Simulation summary

| crystal | functional | size of the barrier's strain [%] |
|---|---|---|
| Al₂AsSb on −1%-strained GaIn₃As₄ (cation first) | PBEsol | 0.0667 |
| AlAs on GaAs at +0% strain, cation first | PBEsol | 0.264 |